{"formula": "Ra2LuSbO6", "sg": "Fm-3m, cubic", "xc": "DFT (r2SCAN)", "maximum oxygen nuclear quadrupole resonance (NQR) frequency [MHz]": 1.50}
{"formula": "Ba2HI2Cl", "sg": "P-4m2, tetragonal", "xc": "r²SCAN+rVV10", "maximum chlorine nuclear quadrupole resonance (NQR) frequency [MHz]": 0.733}